{"formula": "Ge2MgSr", "sg": "Pnma", "xc": "r2SCAN", "E above hull [meV atom⁻¹]": 43, "E_coh [eV/atom]": 3.32, "density of states at the Fermi energy [per eV per atom]": 0.26, "bare Sommerfeld coefficient [mJ/(mol K²)]": 2.40, "density ρ [g/cc]": 4.45}